{"compound": "BaY(BO3)2", "space_group": "No. 148", "method": "DFT-r2SCAN", "Ba 5d projected DOS at the Fermi level (states/eV per Ba atom)": 0.084, "Y 4d projected DOS at the Fermi level (states/eV per Y atom)": 0.10, "B 2p projected DOS at the Fermi level (states/eV per B atom)": 0.004, "O 2p projected DOS at the Fermi level (states/eV per O atom)": 0.88}
{"compound": "Na2LiSnBr6", "space_group": "No. 146", "method": "r²SCAN+rVV10", "mean Bader atomic volume of sodium [Å^3]": 9.3, "mean Bader atomic volume of lithium [Å^3]": 4.0, "mean Bader atomic volume of tin [Å^3]": 18.6, "mean Bader atomic volume of bromine [Å^3]": 40.8}